Computed values

crystal & symmetry & system & functional & result & lab value \\
\hline
HgPo & No. 225 & - & HSE06+D3 & ρ 11.96 g/cm3 & density = 11.1 g/cm³ (halite type) \\
Cs2Rb3UO6 & C2/m & - & r²SCAN & E above hull 57 meV per atom; atomization energy per atom 4.32 eV per atom; ρ 5.28 g/cm3; heat of formation with spin-orbit effects included -2.184 eV per atom & - \\
TaW2Mo & F-43m & - & r²SCAN & closest Ta–Mo contact distance 2.76 Å; closest Ta–W contact distance 2.76 Å; NN W–W separation 2.76 Å & - \\
BaAl2Sb2O7 & R32 & (0001) surface, ending in half a plane of Ba over 3 O & r²SCAN & occupied surface-state energy referenced to the valence band top 0.11 eV; mean of the two principal surface stresses (tension positive) -2.4 N/m & - \\